First-principles data

Mg4P6N12Te (I-43m)
functional: r²SCAN
shear modulus: 74.7 GPa
tensile modulus: 193 GPa
transverse contraction ratio: 0.29
ρ: 3.23 g cm⁻³
modulus of hydrostatic compression: 153 GPa
A^U: 0.34

InSb3S6 (P21/m)
functional: HSE06+SOC
900 K thermoelectric power (TEP) without doping: -426 μV/K

PbGe2Si2 (R3m)
functional: optB86b-vdW
DOS near E_F (about ±0.2 eV): 0.078 states/eV per atom

hexagonal Ta2GaC (0001)/orthorhombic Bi2SiO5 (110) interface
functional: r2SCAN+rVV10
remark: this method failed a lab check: work of separation
work of separation W_sep: 3.32 J m⁻²